Simulation summary

crystal; space group; theory; spin magnetisation [T]
SrFeAl3; Pm-3m; r2SCAN with spin–orbit coupling; 0.11
cubic MoFe₄Ru; F4̄3m, #216; r2SCAN with spin–orbit coupling; 1.53